wurtzite ZnS, +1% [0001] uniaxial strain by HSE06@PBE => computed lowest direct bandgap 3.417 eV [measured: unstrained ZnS (2H, P63mc): band gap 3.91 eV (2 K, gap at Gamma)]
antifluorite Rb$_2$S (space group Fm-3m) by revPBE+D3(BJ) => computed lowest direct bandgap 2.563 eV
In6PAs3Sb2 (space group Pmm2) by HSE06 => computed lowest direct bandgap 0.512 eV
YScGa$_2$N$_4$ (space group P4mm), lattice parameters set to YScIn$_2$N$_4$ values by LDA => computed lowest direct bandgap 0.215 eV